Q: What does r²SCAN give for Sc6ZrS8 (space group No. 225)?
A: The shear elastic modulus is 59.0 GPa, the Young's modulus E is 147 GPa, the lateral contraction ratio ν is 0.24, the volumetric mass density is 3.67 g cm⁻³, the bulk modulus is 95.3 GPa and the A_U is 0.81.

Task: estimate the r²SCAN result for RhAs4 (space group No. 14).
Answer: interband ε_2 at 3 eV 18 and interband ε_2 at 5 eV 14

Q: What does r²SCAN give for Hf4NiPd (space group P4/mcc)?
A: The absorption cross section per unit volume of a small sphere in water from 400 to 700 nm is 18 μm²/μm³ and the absorption cross section per unit volume of a small sphere in water from 700 to 1350 nm is 3.8 μm²/μm³.

Q: What does HSE06 give for Gd3YMo6O24 (space group No. 1)?
A: The calculated VBM–CBM gap is 4.68 eV.

Task: estimate the r2SCAN+SOC result for n-type carriers in double perovskite Ca2MgTeO6.
Answer: maximum PF/τ at 300 K 3.1 ×10¹⁰ W/(m K² s), maximum PF/τ at 600 K 8.4 ×10¹⁰ W/(m K² s) and maximum PF/τ at 900 K 15 ×10¹⁰ W/(m K² s)

Task: estimate the r²SCAN result for Rb2AuNpO6 (space group No. 139).
Answer: energy spacing of the two uppermost valence bands 0.26 eV

Q: What does r2SCAN+rVV10 give for a Cu-for-Mn substitution in MnIn2GeO6 (space group No. 146) (substitution level 1/4) (remark: doubtful: the moment doesn't fit the electron count, so bands are partly filled on this k-mesh)?
A: The calculated largest energy gap near the Fermi level is 0.498 eV and the calculated HOMO-LUMO gap is 0.000 eV.

Task: estimate the r2SCAN+rVV10 result for La5SnSe4 (space group No. 87).
Answer: density of states at the Fermi energy including spin-orbit interaction 0.47 per eV per atom